First-principles data

F6SrVZn in No. 149 was studied in DFT-PBEsol, where its cell volume V (Z = 1) equals 128.9 Å³.
SeSi2Te3Y6 in No. 12 was studied in r²SCAN+rVV10, where its cell volume V equals 644.9 Å³ and its number of formula units Z equals 2.